PBEsol run on CdBeSr4P2As2 (Pm, monoclinic) finished: cell volume (10 atoms) = 270.1 Å³
r2SCAN run on PbMnO3 (R-3, rhombohedral) finished: conventional cell volume (hexagonal axes) = 473.3 Å³, number of formula units Z = 6
r2SCAN run on Pt2AuCd3 (P4/mmm) finished: unit cell volume = 105.6 Å³, number of atoms in the cell = 6
r2SCAN run on La2Rh2Sn (C2/c) finished: volume of the unit cell (20 atoms) = 470.0 Å³
PBEsol run on Ti2PbCaO6 (P4mm, tetragonal) finished: cell volume = 120.3 Å³, number of atoms in the cell = 10, volume per atom = 12.03 Å³
PBEsol run on W3Nb (P4/mmm, tetragonal) finished: unit-cell volume (4 atoms) = 64.32 Å³
r2SCAN+rVV10 run on GaBN2 (Aem2, orthorhombic) finished: unit cell volume = 170.3 Å³, number of formula units Z = 4
LDA run on Bi2In3ScO4 (Amm2, orthorhombic) finished: unit cell volume = 360.6 Å³, number of formula units Z = 2, volume per atom = 18.03 Å³
PBEsol run on In3Au3Pt3Cu (P3m1, trigonal) finished: unit cell volume (Z = 1) = 185.0 Å³
SevenNet-0 (machine-learned potential) run on PbHgSc4 (P-6m2, hexagonal) finished: volume of the unit cell (Z = 1) = 140.9 Å³, volume per atom = 23.48 Å³
r2SCAN+D4 run on SbN2S2Cl5 (C2/m, monoclinic) finished: cell volume = 1172 Å³, number of formula units Z = 4
PBE run on NbTa3C4 (Pm-3m, cubic) finished: unit cell volume = 89.37 Å³, number of formula units Z = 1, volume per atom = 11.17 Å³